First-principles data

At the HSE06 + SOC level, BeGeAsP [Cc, no. 9] shows an undoped Seebeck coefficient at 900 K of 62 uV/K.
According to r2SCAN, Ba2Sc8Ir5Cu3 [P4/nmm, no. 129] has a magnetic moment per atom of 0.00 μ_B/atom.
At the r2SCAN+rVV10 level, titanium monoboride (001) [Pnma] deposited on rubidium iodate (11-20) [R3m] shows a shortest film–substrate distance of 1.41 Å and an interface dipole (ID) of -0.518 eV.
According to r2SCAN+rVV10, C26H20N2O8 [P-1, no. 2] has a per-atom electron population of the occupied N(2p) states of 3.6 and a nitrogen 2p band centre (filled states only, valence band top at zero) of -3.91 eV.
According to r2SCAN+DMFT at 600 K with a fixed double counting, Zr4Mn6InGa [P-3m1] (double counting: fixed, bands: r2scan, kelvin: 600) has a smaller of the magnetic-ion shares of the valence and conduction band edge states in DMFT, taken as 0 when no gap exists or a wide band sets it of 0.00 %.
According to HSE06, TeO3 [P321] (carriers: electrons) has a smallest principal electron effective mass (HSE06) of 0.32 m0, a me* (HSE06, heaviest direction) of 4.09 m0, an assured electron density-of-states effective mass (HSE06) of 0.49 m0, an n-type Fermi surface complexity factor Nv*K* from HSE06 of 1.1, an assured Nv*K* for electrons (HSE06) of 1.1 and a HSE06 minimum direct CB1–CB2 splitting near the CBM of 0.65 eV.
At the HSE06 level, AgCu2F8 [I222, no. 23] shows a maximum absolute local magnetic moment on Ag (atomic-sphere integration) of 0.66 Bohr magnetons.
At the r2SCAN level, LuBi3O6 [R-3] shows a calculated density of 8.83 g cm⁻³, an energy above the lowest-energy combination of other phases of 67 meV per atom and an atomisation energy per atom of 4.68 eV atom⁻¹.
Experimentally, K2SnO3 (Pnma) has a density of 3.83 g/cm³ (X-ray density, X-ray diffraction). At the r2SCAN level, K2SnO3 [Pnma, no. 62] shows an energy above the convex hull of 0.0 meV per atom, an atomisation energy per atom of 4.03 eV atom⁻¹, a calculated density of 3.88 g cm⁻³ and a formation enthalpy with spin-orbit coupling of -1.778 eV atom⁻¹.
At the r2SCAN level, Ca2InGaP2 [P4mm] (at 3 GPa) shows an average volume per atom of 23.1 A^3/atom.
According to r2SCAN, La2IrAgC [P4/mmm, no. 123] has an interband ε2 at 3 eV of 7.3 and an interband ε2 at 5 eV of 7.3.
At the r2SCAN+U level, Mn3SiS2F6 [C2, no. 5] (at 300 K) shows an a-axis lattice thermal conductivity of 1.1 W m-1 K-1, a lattice thermal conductivity along [010] of 1.0 W m-1 K-1 and a LTC along the c-axis of 1.8 W m-1 K-1.